Calculated properties

MnAl (manganese aluminum) (No. 221) by PET-OMat-S (machine-learned potential) → conventional cell volume 25.32 Å³, number of formula units Z 1, volume per atom 12.66 Å³